Calculated properties

| formula | symmetry | measured | functional | remark | E_f [eV per atom] |
|---|---|---|---|---|---|
| InGaAl4P2As4 | C2/m, no. 12 | - | DFT-HSE06 | doubtful: it includes the strain energy of another functional's geometry | -0.20 |
| Na2Cr3Cl8 | C2/m | - | r2SCAN+U+rVV10 | - | -1.56 |
| Fr3(B12H12)Cl | R-3m, no. 166 | - | DFT-r2SCAN | - | -0.55 |
| NbNiSi | P4/nmm, no. 129 | - | SevenNet-0 (machine-learned potential) | - | -0.73 |
| C2H4Bi4 | Cc, no. 9 | - | r2SCAN+D3(BJ) | - | 0.28 |
| HfCoNiSn | F-43m, no. 216 | - | DFT-r2SCAN | - | -0.38 |
| InBAsSb | P4/mmm, no. 123 | - | DFT-r2SCAN | - | 0.77 |
| Ta3AlC | Cmcm, no. 63 | - | DFT-r2SCAN | - | -0.51 |
| ErPt7 | Fm-3m, no. 225 | - | DFT-r2SCAN | - | -0.55 |
| KNa2Pb2Cl8 | P-1 | - | PET-MAD-S 1.6 (machine-learned potential) | - | -1.58 |
| CaAl7 | Fm-3m, no. 225 | - | DFT-r2SCAN | - | 0.01 |
| ZrRuAl | Cmcm, no. 63 | - | TM | doubtful: it includes the strain energy of another functional's geometry | -0.60 |
| NbAl3 | Pm-3m | NbAl3 (I4/mmm): formation enthalpy -28.4 kcal/mol (298 K) | DFT-r2SCAN | - | -0.32 |
| Ca3Ce2NpN6 | C2/m | - | DFT-r2SCAN | - | -1.52 |
| K2Li4BiSb | Pmm2, no. 25 | - | r2SCAN+SOC | - | -0.64 |
| KNaHgGe | P21/m, no. 11 | - | r2SCAN+rVV10 | - | -0.20 |
| Sc3MgIr4 | R-3m, no. 166 | - | DFT-r2SCAN | - | -0.96 |
| alpha-AgGaO2 | R-3m | - | DFT-r2SCAN | - | -1.42 |
| Sb4SSe5 | C2/m, no. 12 | - | PET-OMat-S (machine-learned potential) | - | -0.20 |
| VMoB2 | Amm2, no. 38 | - | DFT-r2SCAN | - | -0.74 |
| K2Mn(CO3)2 | R-3m, no. 166 | - | r2SCAN+U | - | -1.94 |
| K3Sr2PuO6 | C2/m | - | DFT-r2SCAN | - | -2.59 |
| HfRh4Zn2Si | P4/mmm, no. 123 | - | DFT-r2SCAN | - | -0.83 |
| Mg2FeNb2O8 | C2/c, no. 15 | - | DFT-r2SCAN | - | -2.71 |
| Sc4N3 | R-3m, no. 166 | - | DFT-r2SCAN | - | -1.88 |
| La2TiNbO3N3 | P21, no. 4 | - | DFT-HSE06 | - | -2.40 |
| Rh2AlSi2 | P-3m1 | - | optB86b-vdW | - | -0.66 |
| cadmium indium sulfide | Fd-3m, no. 227 | - | r2SCAN+D4 | - | -0.83 |
| Y6N5F | C2/m, no. 12 | - | rMS-RPBEl | doubtful: it includes the strain energy of another functional's geometry | -1.78 |
| Y2H2FBr3 | P3m1 | - | PET-MAD-S 1.6+D3(BJ) (machine-learned potential) | - | -2.18 |
| RuOsTe2S2 | Pc, no. 7 | - | optB86b-vdW | - | -0.29 |
| Na2In2GeS6 | Cc, no. 9 | - | PBE+D3 | - | -0.79 |